crystal & symmetry & functional & unit cell volume (12 atoms) [Å³] \\
\hline
YRuGe & Pnma & r2SCAN & 223.7 \\